DFT results

Within HSE06 hybrid DFT, a Ti atom occupying a Zr lattice site complexed with a Si atom occupying a Zr lattice site (Ti_Zr–Si_Zr) in monoclinic zirconium oxide (remark: the host may rearrange around Si_Zr–Ti_Zr(+3); another spin is within 0.1 eV) is found to have a total spin moment for q = +3 of 3 μB.